Calculated properties

KLiTe (Pnma)
functional: PBEsol
E_form: -1.05 eV per atom

NiPSe (Pmn2₁)
functional: MACE-MPA-0 (machine-learned potential)
E_form: -0.30 eV per atom

Hf₂TiTe₆ (C2/m), freestanding sheet, 1 layer
functional: rVV10
E_form: -0.59 eV per atom

Y2Zr2O7 (Fd-3m)
functional: r2SCAN+rVV10
E_form: -3.84 eV per atom
experiment: Y2Zr2O7 (Fm-3m): formation enthalpy -985.18 kcal/mol (298 K)

SrVRh₂ (P4/mmm)
functional: r2SCAN
E_form: -0.20 eV per atom

YNbRu₂ (P4/mmm)
functional: r2SCAN
E_form: -0.38 eV per atom

rock-salt YN (Fm3̄m)
functional: r2SCAN
E_form: -1.96 eV per atom
experiment: formation enthalpy -71.5 kcal/mol (fcc, 298 K)

orthorhombic GeS
functional: r2SCAN+D4
E_form: -0.28 eV per atom
experiment: formation enthalpy -69 kJ/mol (298 K)

Cu₅InSe₄ (P1)
functional: r2SCAN+rVV10
E_form: -0.24 eV per atom

Ga2TeSe4 (C2/m)
functional: r2SCAN+D3(BJ)
E_form: -0.50 eV per atom

Sc₈AsP₃Sb₄ (I4/mmm)
functional: mBEEF
remark: doubtful: it includes the strain energy of another functional's geometry
E_form: -1.20 eV per atom

YPt5Al2 (I4/mmm)
functional: r2SCAN
E_form: -1.14 eV per atom